First-principles data

Crystal, Space group, Case, Theory, Remark, Result
NaSrCeBr6, P-31c, -, r2SCAN+U, -, nearest-neighbour Ce–Br distance 2.92 Å; nearest-neighbour Na–Br distance 2.96 Å; nearest-neighbour Sr–Br distance 3.07 Å
RbZn2Br5, C2, -, WC, -, atomic volume 31.0 A^3/atom
La5Cu2Au3Al15, I4mm, -, r²SCAN, -, hyperbolic spectral bandwidth Δ(ħω) 0.00 eV; mean imaginary part of the interband dielectric function from 800 to 2500 nm 37
C17H16N2, P-1, "carbon vacancy (V_C), 2i position, fractional coordinates 0.15, 0.85, 0.67", DD-RSH-CAM, -, acceptor ionization energy (1−/0) 4.35 eV; charge-state transition level (1−/0) under the CBM 0.99 eV
Mg2TiO4, Pbam, "neutral magnesium on the titanium site (Mg_Ti), simulation box of 28 atoms", r²SCAN, -, average displacement of first-nearest-neighbor atoms away from the defect site 0.087 Å; maximum host-atom displacement 0.117 Å
ScIr2Ga4, R-3m, -, r²SCAN, -, plasma energy ħω_p 5.73 eV; rms electron group velocity at E_F 6.94 ×10⁵ m/s; ρ·λ 10.9 ×10⁻¹⁶ Ω m²; lowest plasma frequency ω_p 3.90 eV; maximum Drude plasma frequency 6.46 eV; product of resistivity and electron mean free path along the most favourable axis 8.76 ×10⁻¹⁶ Ω m²
WRu3, I4/mmm, -, r²SCAN, -, modulus of rigidity 182 GPa; Young's modulus of elasticity 461 GPa; lateral contraction ratio ν 0.27; mass density 14.3 g/cm³; incompressibility K 332 GPa; Ranganathan–Ostoja-Starzewski anisotropy index 0.60
Tl(0001) (P63/mmc) on a LaGaO3(110) (Pnma) substrate, -, -, r2SCAN+rVV10, this method failed a lab check: work of separation, interface separation energy 0.47 J m⁻²
Ca3Cu4Si2, C2/m, -, r²SCAN, "metallic, and in good metals electrons carry most of the heat", B/G ratio 2.19; longitudinal wave velocity 4.82 km s⁻¹; v_t 2.57 km s⁻¹; Debye sound velocity v_D 2.87 km s⁻¹; Debye temperature 317 K; κ_min 0.77 W m⁻¹ K⁻¹
Ba13Nb14O42, P-1, -, r²SCAN, -, elastic constant C45 2.1 GPa; elastic constant C46 5.4 GPa; elastic constant C56 8.0 GPa
CdSnAsP, I212121, "(001) surface, another cut", r2SCAN+rVV10, may be polar, surface energy γ 1.10 J m⁻²
Ag2GaSnS4, I-4, -, r²SCAN, -, partial DOS of Ag 4d states at E_F per eV and Ag atom 0.039; partial DOS of Ga 4s states at E_F per eV and Ga atom 0.013; partial DOS of Ga 4p states at E_F per eV and Ga atom 0.049; partial DOS of Sn 5s states at E_F per eV and Sn atom 0.52; partial DOS of Sn 5p states at E_F per eV and Sn atom 0.005; partial DOS of S 3p states at E_F per eV and S atom 0.28
V2Ni6Ir, C2/m, -, r²SCAN, -, number of electrons in occupied 3d states per V atom 3.9; V 3d-band center vs. E_F (occupied states) -2.53 eV; number of electrons in occupied 3d states per Ni atom 8.8; Ni 3d-band center vs. E_F (occupied states) -2.08 eV; number of electrons in occupied 5d states per Ir atom 8.0; Ir 5d-band center vs. E_F (occupied states) -3.90 eV
L12 Ni3Ge, Pm-3m, "(110) surface, ending in half a plane of NiGe over 2 Ni", r²SCAN, -, E_vac − E_F 4.69 eV
MnWPtNi, Pmmm, -, GGA-PBEsol, -, atomic volume 12.9 A^3/atom
FrNiNbO2F4, C2, -, r2SCAN+U, -, energy separation to the next valence band of the same spin 0.00 eV
Li2(OH)I, Pnma, "fluorine incorporated on the oxygen sublattice (F_O), at the defect's most favorable μ limit", r2SCAN with HSE06 band edges, -, defect formation energy with E_F halfway between the VBM and CBM 3.07 eV
YbYAgS3, C2/m, -, r²SCAN, -, g(E_F) 0.41 per eV per atom
Y5Ir2Ge, I4/mcm, -, r²SCAN, -, color coordinate L* 77; CIELAB a* 0.00; yellowness (b*) 2; C*_ab 2
Ga4SnSb2Te, I-42m, -, evGW0, -, theoretical E_gap 0.80 eV
C10H10ClNO, P21, -, r2SCAN+rVV10, -, B/G ratio 3.87; longitudinal wave velocity 3.55 km s⁻¹; v_t 1.56 km s⁻¹; Debye sound velocity v_D 1.76 km s⁻¹; Debye temperature 246 K; κ_min 0.82 W m⁻¹ K⁻¹
C2H4S2, Pna21, -, LDA, -, theoretical E_gap 1.89 eV
La8PtAu2, C2/m, -, r²SCAN, -, E_form -0.56 eV/atom
La3YBi5, P63/mcm, -, r2SCAN+rVV10, -, EFG V_zz (La) -3.02 ×10²¹ V/m²; EFG asymmetry parameter η at the La site 0.69; absolute value of the nuclear quadrupole coupling constant of lanthanum 15.1 MHz; La NQR frequency ν_NQR (highest line) 3.06 MHz; EFG V_zz (Y) 0.18 ×10²¹ V/m²; EFG asymmetry parameter η at the Y site 0.00
Sr2CoO3H, Immm, -, r²SCAN, -, net magnetization 0.16 μ_B/atom
β-Ga2Se3, Cc, -, r²SCAN, -, average linear thermal expansion coefficient at 1000 K 10.6 ×10⁻⁶ K⁻¹; average linear thermal expansion coefficient at 1300 K 10.6 ×10⁻⁶ K⁻¹
C6H4BrNO, P21, at 1 GPa, rVV10, -, theoretical direct band gap 0.603 eV
Sc2Pd8As, P4/mmm, -, r²SCAN, -, elastic constant C11 228 GPa; elastic constant C12 124 GPa; elastic constant C13 129 GPa; elastic constant C33 225 GPa; elastic constant C44 73.9 GPa; elastic constant C66 80.9 GPa
Cs2Pa3IrO12, C2/m, 193Ir Mössbauer spectrum, r²SCAN, -, Ir Mössbauer shift δ (w.r.t. Ir metal) 1.69 mm/s
NdHoCl3, C2/m, -, r2SCAN+rVV10, -, m_h* along b 1.2 m0; effective mass of holes in the a direction 1.7 m0; hole effective mass m_h* normal to the (001) plane 50 m0
GaZrSbO6, P42nm, -, r²SCAN, -, atomic volume 11.5 A^3/atom
C6H12N6O9Pb, P-1, -, r2SCAN+rVV10, -, average volume of lead atoms by Bader partitioning 21.1 Å3; average volume of carbon atoms by Bader partitioning 6.3 Å3; average volume of oxygen atoms by Bader partitioning 15.4 Å3; average volume of nitrogen atoms by Bader partitioning 11.9 Å3; average volume of hydrogen atoms by Bader partitioning 4.4 Å3